PBEsol+DMFT gives tetragonal CoPt2Sn (space group P4/mmm, tetragonal) (fixed RhPt2Sn cell) an electronic heat capacity coefficient γ of 56.48 mJ/(mol K²).
PBEsol+DMFT predicts that tetragonal WCo3Al2 (space group P4/mmm, tetragonal) has an electronic heat capacity coefficient γ of 8.250 mJ/(mol K²).